Computed values

Ga9Ge2BiAs6 (C2) was studied in DFT-r2SCAN, where its M_tot equals 0.00 μB per formula unit.
Al3CuY (#107) was studied in DFT-r2SCAN, where its M_tot equals 0.00 μB per formula unit.